First-principles data

Compound, Symmetry, Method, Result
tetragonal CsF4Mn, No. 85, r2SCAN+U, cell volume (Z = 4) 402.7 Å³
tetragonal BN4Zr5, No. 87, PET-MAD-S 1.6 (machine-learned potential), cell volume (Z = 2) 252.5 Å³
monoclinic As4Ca3In2, No. 12, SOGGA11, cell volume (18 atoms) 535.5 Å³
Nb2Ni3Co, R-3m, r2SCAN meta-GGA, "cell volume (hexagonal axes, 18 atoms) 227.3 Å³"
Ag, -, WC, cell volume 67.49 Å³; number of atoms in the cell 4; volume per atom 16.87 Å³
tetragonal Ge4Hf3Sb4Zr, No. 107, HSE06 hybrid DFT, cell volume (24 atoms) 495.8 Å³
trigonal GaIn2N6Sc3, No. 156, PET-OMAD-S (machine-learned potential), cell volume 136.0 Å³; number of atoms in the cell 12
CdCN2, R-3m, DFT (PBEsol), "cell volume (hexagonal axes, 12 atoms) 157.3 Å³"